DFT results

Within r2SCAN+U, MgV2O10P2 (P21/c) is found to have an elastic tensor component C11 of 276 GPa, an elastic tensor component C12 of 73.6 GPa, an elastic tensor component C13 of 69.7 GPa, an elastic tensor component C22 of 177 GPa, an elastic tensor component C23 of 65.9 GPa and an elastic tensor component C33 of 123 GPa.

Ga2La3Ge2 (C2/m) was studied in r²SCAN, where its elastic tensor component C44 equals 60.9 GPa, its elastic tensor component C55 equals 35.0 GPa, its elastic tensor component C66 equals 34.4 GPa, its elastic tensor component C15 equals 17.7 GPa, its elastic tensor component C25 equals -12.5 GPa and its elastic tensor component C35 equals 8.5 GPa.